Simulation summary

Crystal, Space group, Functional, Remark, Formation enthalpy [eV/atom]
Ti2WAl9, Fmmm, r2SCAN+D3(BJ), -, -0.38
InLaSe3, P21/m, GGA-PBEsol, -, -1.19
Y4B3C4, P-1, r²SCAN, -, -0.61
ordered Mg0.5Hg0.5S, Pna21, TM, doubtful: it includes the strain energy of another functional's geometry, -0.80
LaCu4Zn2, I4/mmm, r²SCAN, -, -0.20
RbLiSeO4, F-43m, LAK, -, -1.59
Sr5Nb4O15, P-3c1, r2SCAN+D4, -, -3.26
La4In2O9, P21/c, r²SCAN, -, -3.01